{"formula": "GeSi2As3", "sg": "C2/m", "xc": "DFT-HSE06", "calculated layer band gap [eV]": 2.17}
{"formula": "Lu2Sn2O7(110) [Fd-3m]/PbS(110) [Fm-3m] junction", "xc": "r2SCAN+rVV10", "work of separation [J/m²]": 0.60, "shortest distance across [Å]": 2.32, "interface dipole [eV]": 0.08}
{"formula": "Y2Pd2Cu", "sg": "Immm", "xc": "DFT-r2SCAN", "mean Bader charge (Y) [e]": 1.64, "mean Bader charge (Pd) [e]": -1.40, "mean Bader charge (Cu) [e]": -0.49}
{"formula": "In5N2PAs2", "sg": "R3m", "case": "biaxial ε_∥ = +2.4%, (0001) plane", "xc": "DFT-r2SCAN", "strain normal to the (0001) plane [%]": -1.508}
{"formula": "Ca3Ag5", "sg": "P-62m", "xc": "DFT-r2SCAN", "bulk modulus [GPa]": 49}
{"formula": "antifluorite Mg2C", "case": "Pd substitutional on Mg, dopant: Pd, 2.5%", "xc": "DFT-r2SCAN", "lattice constant a [Å]": 5.423, "mean distance from the doped site to its 4 nearest neighbours [Å]": 2.461, "change in volume per atom [%]": 0.050}
{"formula": "SrY4Ag5", "sg": "P4/mmm", "xc": "DFT-r2SCAN", "unscreened plasma energy of free electrons [eV]": 4.25, "least unscreened plasma energy over polarisations [eV]": 3.22, "lowest plasmon [eV]": 11.17, "plasmonic quality −ε1/ε2 at 633 nm": 0.67, "sunlight absorbed by an opaque piece [%]": 38, "daylight through a 10 nm film [%]": 56}
{"formula": "Np3ZrP4", "sg": "Cmmm", "xc": "DFT-r2SCAN", "magnetisation [T]": 0.75, "spin polarisation at Fermi level [%]": 29}
{"formula": "La4Cu3MoO12(011)", "sg": "P21/m", "case": "outermost layer O, subsurface 2 O and La2MoO, from the bulk band edges", "xc": "DFT-r2SCAN", "surface ionization energy [eV]": 5.85}
{"formula": "film of Cr(110) on YTaO4(−111) (M′-fergusonite type)", "xc": "r2SCAN+rVV10 with HSE06 band edges", "electron barrier [eV]": 1.19}
{"formula": "xenotime ErPO4", "case": "C substitutional on O", "xc": "r2SCAN with HSE06 band edges", "remark": "further charges may be stable; 4f levels left out", "transition level above valence band (+2/+1) [eV]": 1.62, "transition level below conduction band (+2/+1) [eV]": 6.47, "transition level above valence band (+1/0) [eV]": 2.37, "transition level below conduction band (+1/0) [eV]": 5.72, "transition level above valence band (0/-1) [eV]": 4.19, "transition level below conduction band (0/-1) [eV]": 3.89}
{"formula": "BaGeTeO6", "sg": "P-6c2", "xc": "DFT-HSE06", "calculated band gap [eV]": 4.95}
{"formula": "Sc2Ni6Ga", "sg": "C2/m", "xc": "DFT-r2SCAN", "plasma frequency [eV]": 3.10, "rms Fermi velocity [×10⁵ m/s]": 2.81, "resistivity times mean free path [×10⁻¹⁶ Ω m²]": 15.4, "lowest plasma frequency [eV]": 2.69, "highest plasma frequency [eV]": 3.49, "resistivity times mean free path along best axis [×10⁻¹⁶ Ω m²]": 13.0}
{"formula": "Fe2BeP", "sg": "Fm-3m", "xc": "DFT-r2SCAN", "plasma frequency [eV]": 5.71, "rms Fermi velocity [×10⁵ m/s]": 4.16, "resistivity times mean free path [×10⁻¹⁶ Ω m²]": 7.51}
{"formula": "Na2PbI4", "sg": "Cmmm", "case": "Te substitutional on I, 4g site at (0.24, 0, 0)", "xc": "r2SCAN+rVV10 with HSE06 band edges", "unpaired electrons (charge 0)": 1, "unpaired electrons (charge -1)": 0.00}
{"formula": "Hg0.629Zn0.371Se", "sg": "F-43m", "case": "random substitutional alloy", "xc": "DFT-HSE06", "calculated band gap with spin-orbit coupling [eV]": 0.57, "calculated gap bowing [eV]": 0.53}
{"formula": "Cu2InAlS4", "sg": "I-42m", "xc": "DFT-r2SCAN", "electronic permittivity": 6.86, "ionic permittivity": 2.59, "refractive index": 2.62, "birefringence": 0.033, "reflectance below the gap": 0.200, "electronic polarisability [Å³ per formula unit]": 24.9}
{"formula": "UNiGe", "sg": "Pnma", "xc": "DFT-r2SCAN", "shear modulus [GPa]": 57.6, "Young's modulus [GPa]": 143, "Poisson ratio": 0.25, "density [g/cm³]": 11.4, "hydrostatic bulk modulus [GPa]": 91.5, "universal anisotropy index": 0.42}
{"formula": "ScHf2Pd3", "sg": "Imma", "xc": "DFT-r2SCAN", "unscreened plasma energy of free electrons [eV]": 4.07, "least unscreened plasma energy over polarisations [eV]": 3.60, "lowest plasmon [eV]": 11.56, "plasmonic quality −ε1/ε2 at 633 nm": 0.58, "sunlight absorbed by an opaque piece [%]": 40, "daylight through a 10 nm film [%]": 50}
{"formula": "InCo5S8", "sg": "C2/m", "xc": "DFT-PBEsol", "mean distance from the Co site to its 6 nearest neighbours [Å]": 2.243}
{"formula": "KMgIrH6", "sg": "P312", "xc": "DFT-r2SCAN", "bulk over shear modulus": 2.07, "longitudinal sound speed [km/s]": 3.85, "transverse sound speed [km/s]": 2.09, "mean sound speed [km/s]": 2.33, "Debye temperature [K]": 298, "minimum lattice thermal conductivity [W/(m K)]": 0.82}
{"formula": "LiPbCrCl6", "sg": "P-31c", "xc": "r2SCAN+U", "sizes of spin moments (with spin-orbit coupling, Cr) [μB]": 2.75}
{"formula": "SnN2Se2", "sg": "C2/m", "xc": "r2SCAN+SOC", "valence spin splitting [meV]": 0.00, "valence spin splitting coefficient α [eV Å]": 0.00, "conduction spin splitting [meV]": 0.00, "conduction spin splitting coefficient α [eV Å]": 0.00}
{"formula": "NiPtO2", "sg": "R-3m", "case": "u: 6.0, double counting: following, bands: r2scan, kelvin: 600", "xc": "r2SCAN+DMFT at 600 K with U = 6 eV", "resistivity's change with a tenth of the assumed scattering rate [%]": 84}